## AuCsKSb [Ama2]
r²SCAN results
volume of the conventional unit cell: 621.2 Å³
number of formula units Z: 4
volume per atom: 38.82 Å³

## Hf3TaN4 [R-3m]
vdW-DF-cx results
cell volume (hexagonal axes, Z = 3): 271.9 Å³

## CNbZr [P3m1]
r²SCAN results
unit cell volume: 46.36 Å³
number of atoms in the cell: 3
volume per atom: 15.45 Å³

## BeSiF6 [Imm2]
r²SCAN results
unit cell volume: 181.4 Å³
number of atoms in the cell: 16

## BaBiCdF [P4/nmm]
PBEsol results
unit cell volume: 206.8 Å³
number of atoms in the cell: 8

## CoW7 [C2/m]
PBEsol results
remark: not the ground state
volume of the unit cell (Z = 2): 242.7 Å³

## matlockite-type CaClF
PBE results
unit cell volume (6 atoms): 104.9 Å³

## Al2Mn5Si3 [P4mm]
r²SCAN results
volume of the unit cell (Z = 1): 134.0 Å³
volume per atom: 13.40 Å³